- HfZr$_3$Zn$_2$In$_2$ intermetallic (#107): DFT (r2SCAN) unit cell volume 319.3 Å³, number of formula units Z 2, volume per atom 19.96 Å³
- silver indium selenide AgIn$_3$Se$_5$ (#8): r2SCAN+rVV10 cell volume 1496 Å³, number of formula units Z 6
- lithium molybdenum fluoride LiMoF$_4$ (#13): DFT-PBE unit cell volume 133.8 Å³, number of atoms in the cell 12, volume per atom 11.15 Å³
- cesium gallium tin telluride CsGaSnTe$_4$ (#3): r2SCAN+rVV10 cell volume (Z = 1) 292.2 Å³, volume per atom 41.74 Å³